BaEuAg2Te2F2 (P4mm, #99) by r2SCAN meta-GGA -> volume of the unit cell (Z = 1) 189.6 Å³
Zr2PdPtGeSi (Pmm2, #25) by PET-OMat-S (machine-learned potential) -> volume of the conventional unit cell 116.2 Å³, number of formula units Z 1